| crystal | experiment | method | electron phonon coupling lambda | three lowest branches share of lambda [%] | superconducting temperature [K] | superconducting temperature anisotropic [K] | superconducting temperature by McMillan's formula [K] | superconducting temperature by Allen and Dynes formula [K] |
|---|---|---|---|---|---|---|---|---|
| A15 OsMo₃ | superconducting temperature 12.7 K (A15, highest reported, composition may deviate from 3:1) | PBEsol with spin–orbit coupling | 1.34 | 29 | 16 | 16 | 15 | 17 |